## orthorhombic Ca$_3$AsN
HSE06+SOC results
intrinsic Seebeck coefficient along the b axis at 900 K: -234 uV/K

## MoNbSnO$_6$ in P4$_2$nm
HSE06 results
calculated E$_g$^dir: 1.69 eV

## AlGaTe$_3$ in Cc, aluminum antisite on the gallium site, Δμ at the growth limit of lowest defect ΔH$_f$
r²SCAN+rVV10 with HSE06 band edges results
ΔE$_f$(q = 0) with the Fermi energy at the VBM: 0.00 eV
ΔE$_f$(q = -2) with the Fermi energy at the VBM: 3.49 eV

## cadmium metastannate in R$\bar{3}$c
r²SCAN results
conduction-band effective mass: 0.18 m₀

## PtAlCrO6 in P42nm
HSE06 results
calculated VBM–CBM gap: 0.00 eV

## Ag$_6$BaF$_{12}$ in R$\bar{3}$m
r²SCAN results
Pugh ratio (K/G): 3.97
longitudinal sound velocity: 3.81 km s⁻¹
speed of sound (transverse waves): 1.66 km s⁻¹
average sound velocity: 1.87 km s⁻¹
Θ$_D$: 228 K
κ$_{min}$: 0.66 W m⁻¹ K⁻¹

## CaLa3Mg2 in P4/mmm
r²SCAN results
colour parameter L*: 82
CIELAB a* (+ red, − green): 2
CIELAB b*: 6
CIELAB chroma C*: 6

## Mo$_3$Zn$_2$O$_8$ in P6$_3$mc
r²SCAN results
conduction band edge slope dE_c/dT at 300 K with fixed lattice parameters: -0.17 meV/K
ZPR_c at fixed lattice constants: -296 meV
phonon-induced CBM shift at T = 300 K in a fixed cell: -321 meV

## GaCoSc$_2$Se in P4/nmm
r²SCAN results
3d orbital population per Sc atom (occupied states): 1.9
band center ε_3d − E$_F$ of occupied Sc states: -2.42 eV
3d orbital population per Co atom (occupied states): 7.8
band center ε_3d − E$_F$ of occupied Co states: -1.96 eV
4s orbital population per Ga atom (occupied states): 1.3
band center ε_4s − E$_F$ of occupied Ga states: -6.88 eV

## CaNaSb in P4/nmm
r²SCAN+rVV10 results
magnetic moment per atom: 0.00 μB/atom

## BaCa(CO3)2 in P321, holes
HSE06+SOC results
(PF/τ)_max (300 K): 13 ×10¹⁰ W/(m K² s)
(PF/τ)_max (600 K): 20 ×10¹⁰ W/(m K² s)
(PF/τ)_max (900 K): 19 ×10¹⁰ W/(m K² s)

## C11H8CdClN3S in P-1
HSE06 results
calculated VBM–CBM gap: 3.59 eV

## monoclinic Cu2SiS3 in Cc, at 300 K
r²SCAN results
κ$_L$ ∥ a (within one 100 nm grain): 1.8 W m⁻¹ K⁻¹
lattice contribution to the thermal conductivity along b within one grain of size 100 nm: 1.6 W m⁻¹ K⁻¹
lattice thermal conductivity along the c axis within a single 100 nm grain: 2.3 W m⁻¹ K⁻¹

## CoTiSi in P$\bar{6}$2m
r²SCAN results
DOS(E$_F$): 0.28 per eV per atom

## CoAuF$_6$ in P$\bar{1}$, two-dimensional crystal, 1-layer slab
rVV10 results
cleavage energy E$_{cl}$: 0.38 J m-2

## Ir$_5$Ti$_4$Zr in P4/mmm
r²SCAN results
DOS(E$_F$): 0.72 per eV per atom

## Ti2Nb2C3Cl2 in P-3m1
vdW-DF3-opt2 results
layer exfoliation energy: 19.6 meV/Å^2

## SnAmBa$_2$O$_6$ in Fm$\bar{3}$m
r²SCAN results
ΔE$_f$: -2.77 eV atom⁻¹

## AgRbCsAs in P2$_1$/m
PBEsol results
V/N: 33.6 Å³/atom

## Sn$_2$IrLa$_6$ in P$\bar{6}$2m
r²SCAN results
average Bader charge of La: 1.02 e
average Bader charge of Ir: -2.37 e
average Bader charge of Sn: -1.88 e

## brannerite-type magnesium metavanadate, magnesium antisite on the vanadium site
r²SCAN with HSE06 band edges results
E$_{ZPL}$ (hole capture, initial charge -1): 2.51 eV

## ZrSeS/PtTeSe van der Waals heterostructure
r²SCAN+rVV10 results
interlayer binding energy: 14.15 meV/Å^2
separation between the two sheets: 3.317 Å
interfacial dipole: 0.023 eV

## Zn$_2$Ba$_2$B$_6$O$_{13}$ in P$\bar{1}$
r²SCAN results
conduction-band effective mass: 0.61 m₀

## Al$_4$Ga$_3$InN$_8$ in P3m1
r²SCAN results
ΔE$_f$: -1.02 eV atom⁻¹

## InMg$_2$BiO$_6$ in R3
r²SCAN results
orientationally averaged static dielectric constant ε(0): 11.7
mean energy ⟨ħω⟩ of the polar phonon modes: 68 meV
mean phonon energy: 44 meV

## V12Fe3Ni in Pmmm
r²SCAN results
remark: metallic, and in good metals electrons carry most of the heat
Pugh ratio (K/G): 1.80
longitudinal sound velocity: 6.64 km s⁻¹
speed of sound (transverse waves): 3.75 km s⁻¹
average sound velocity: 4.17 km s⁻¹
Θ$_D$: 535 K
κ$_{min}$: 1.5 W m⁻¹ K⁻¹

## BaMg6Ga2 in P4/mmm
r²SCAN results
average Bader volume per Ba atom: 28.8 Å³
average Bader volume per Mg atom: 17.8 Å³
average Bader volume per Ga atom: 42.0 Å³

## niobium pentoxide in C2
r²SCAN results
average Bader charge of Nb: 2.78 e
average Bader charge of O: -1.11 e

## Hg3O2(SO4) in P3121
r²SCAN+rVV10 results
ΔE$_f$: -0.93 eV atom⁻¹
measured: formation enthalpy = -932.4 kJ/mol (schuetteite, 298.15 K)

## CoFe$_2$Ge in P4/mmm
PET-OMat-S (machine-learned potential) results
Hill shear modulus: 51.24 GPa
aggregate Young's modulus Y (VRH): 138.1 GPa
C$_{11}$: 168.6 GPa
C$_{12}$: 146.1 GPa
C$_{13}$: 124.0 GPa
C$_{33}$: 237.5 GPa

## SnSr$_3$Se$_4$ in Pmm2
r²SCAN+SOC results
remark: The undoped crystal's own electrons and holes change the coefficient by 10 μV/K or more up to 10¹⁸ per cm³ at 900 K, and the second set's often at heavier doping and lower temperature too. Those values hang on the gap, and on giving electrons and holes the same relaxation time. r2SCAN usually makes a gap too narrow. HSE06 gives these bands a gap of 0.98 eV
Seebeck coefficient α at 600 K without doping: -79 uV/K
Seebeck coefficient α at 900 K without doping: -56 uV/K

## SrFe2O4 in P21/c
r²SCAN+U results
energy above hull (E$_{hull}$): 2 meV/atom
calculated density: 4.33 g cm⁻³